orthorhombic calcium carbide (space group #71) by PBE -> theoretical energy gap 0.0 eV
monoclinic Lu3PrO6 (space group #11) by PBE (remark: 4f moments left out) -> net magnetization 0.0 μB/atom
RbTiF4 (space group Cmcm) by r2SCAN -> energy above the convex hull of competing phases -35 meV atom⁻¹
ScTiPt2 (space group Fm-3m) by r²SCAN+rVV10 -> enthalpy of formation -1.0 eV per atom
tetragonal Rh4LiSbAs2 (space group #123) by r2SCAN -> enthalpy of formation -0.5 eV per atom
monoclinic RhMg2SrNa (space group #11) by a learned potential, on a structure that the potential relaxed and DFT didn't -> mean atomic volume of the structure optimised with a machine-learned potential and not with DFT 27.23 Å³/atom, MLIP formation energy (MLIP-relaxed structure, no DFT relaxation) -0.187 eV per atom, ML-potential decomposition energy (negative if stable, structure relaxed by the potential and not by DFT) 59 meV atom⁻¹
cubic AgCu3I4 (space group #215) by PET-OMAD-S (machine-learned potential) -> V/N 28 Å³/atom
monoclinic mercury indium selenide (space group #7) by r²SCAN+rVV10, averaged at 300 K -> mean hole effective mass m_h* 1.23 m₀
K3Cu3N2 (space group R-3m) by DD-r²SCANH with spin-orbit coupling -> theoretical energy gap 2.6 eV
trigonal Zn2MgS2Te (space group #156) by r2SCAN -> direction-averaged hole mass m_h (harmonic mean) 0.317 m₀
tetragonal IrRu (space group #123), (001)-plane biaxial strain: +2.25%, cell clamped out of plane by MACE-MPA-0 (machine-learned potential) -> ΔE vs. the undeformed cell 37.22 meV atom⁻¹, average in-plane stress (tensile positive) 17.43 GPa
orthorhombic La4C2Cl5 (space group #71) by r²SCAN+rVV10 -> net magnetization 0.0 μB/atom
Nb2Cd (space group Fmmm) by PBEsol -> ρ_el-ph (T = 300 K, lowest-resistivity direction) 17.29 μΩ cm, ratio of the largest to the smallest principal resistivity 1.48, electron-phonon resistivity at 77 K in the Ziman approximation 3.28 μΩ cm, phonon-limited temperature coefficient of resistivity α (300 K) 0.36 % per K, Drude transport lifetime τ_tr at room temperature 6.9 fs, ħω_p (PBEsol) 5.78 eV
tetragonal RuLaPO (space group #129) by PET-MAD, quasi-harmonic to first order (on a structure that the potential relaxed and DFT didn't) -> α_L (directional avg., 300 K, ML potential) 7.8 10⁻⁶/K, average coefficient of linear thermal expansion between 300 and 1000 K from a machine-learned interatomic potential 8.5 10⁻⁶/K, Grüneisen parameter γ at room temperature (MLIP) 1.08, axial thermal expansivity along a at room temperature using a machine-learned force field 9.6 10⁻⁶/K, linear thermal expansivity parallel to b at room temperature (machine-learned force field) 9.6 10⁻⁶/K, linear thermal expansion coefficient α_c at room temperature calculated with a machine learning interatomic potential 4.1 10⁻⁶/K
graphite (C) (space group P63/mmc), sheet, 3 layers by LDA -> cleaving energy 0.1 J m-2
KMg2As2 (space group I4/mmm) by r2SCAN -> V/N 25 Å³/atom
zinc blende gallium phosphide (space group #216), (001) plane strained biaxially by +2.4% by PBEsol -> crystal density 4.058 g cm⁻³, average nearest-neighbour interatomic distance 2.375 Å, shortest Ga–X distance (X in the first shell) 2.375 Å, maximum first-shell bond length around gallium 2.375 Å, strain perpendicular to the (001) plane -2.264 %; vs measured: unstrained GaP (F-43m): density 4.14 g/cm³
trigonal CuLuS2 (space group #156) by PET-MAD-S 1.6 (machine-learned potential) -> enthalpy of formation -1.6 eV per atom
rhombohedral KBaLuB2O6 (space group #160) by r2SCAN -> crystal density 5.29 g cm⁻³, E_coh 6.38 eV per atom
tetragonal cesium lithium tungstate (space group #82) by r2SCAN -> crystal density 4.46 g cm⁻³, energy above the convex hull of competing phases -25 meV atom⁻¹, E_coh 5.51 eV per atom
trigonal HfSi7C8 (space group #156) by MS2 (remark: doubtful: it includes the strain energy of another functional's geometry) -> enthalpy of formation -0.2 eV per atom
CdCl2 (space group Pnnm) by r²SCAN+rVV10 -> highest Γ-point phonon frequency without LO–TO splitting 285 cm^-1, Raman shift of the most intense peak 198 cm^-1, Raman efficiency of the most intense line above 50 cm⁻¹ 142.3 10⁻⁹ per cm and steradian, total Raman efficiency S_tot for shifts above 50 cm⁻¹ without LO lines 283.0 10⁻⁹ per cm and steradian, contribution of the strongest Raman mode to the total peak area above 50 cm⁻¹ (without longitudinal optical modes) 50 %
tetragonal TiSiN (space group #119) by PET-OMAD-S (machine-learned potential) -> lowest optical-branch frequency at the BZ center (negative for an imaginary mode) -336.8 cm^-1
TiMo5Pt2 (space group P-4m2) by PET-OMat-S (machine-learned potential) -> V/N 16 Å³/atom